First-principles data

## rhombohedral Ga3Al2P4Sb (#160), -2.25% (11-20) biaxial strain
LAK results
lowest photon energy hν with α ≥ 10 μm⁻¹: 2.843 eV
589 nm reflectivity: 28.79 %
real refractive index (589 nm): 3.315
optical extinction coefficient at a wavelength of 589 nm: 0.038
real refractive index (193 nm): 1.666
optical extinction coefficient at a wavelength of 193 nm: 2.762